Calculated properties

r²SCAN+rVV10 gives Hf2Zr3Pt3B (P63/mcm) a conventional cell volume of 319.1 Å³ and a number of atoms in the cell of 18.
rMS-RPBEl predicts that Y2HfO3 (I4/mmm) has a conventional cell volume of 162.6 Å³ and a number of atoms in the cell of 12.
GGA-PBEsol predicts that AlGa<sub>3</sub>As<sub>2</sub>Sb<sub>2</sub> (R3m) has a conventional cell volume (hexagonal axes) of 617.8 Å³ and a number of formula units Z of 3.
HSE03 predicts that chromium(III) nitride (CrN) (I4/mmm) has a conventional cell volume of 35.74 Å³ and a number of formula units Z of 2.
r2SCAN meta-GGA predicts that Hg<sub>7</sub>S<sub>2</sub>Te<sub>5</sub> (R3m) has a conventional cell volume (hexagonal axes, 42 atoms) of 1377 Å³.
GGA-PBEsol predicts that fluorite-type Ga<sub>2</sub>Pt has a conventional cell volume (12 atoms) of 207.7 Å³.
r²SCAN+rVV10 predicts that Ga2GeTe (P-4m2) has a conventional cell volume (4 atoms) of 104.4 Å³.
r²SCAN+rVV10 predicts that C<sub>7</sub>H<sub>7</sub>ClCuN (P2<sub>1</sub>/c) has a conventional cell volume (Z = 4) of 724.2 Å³.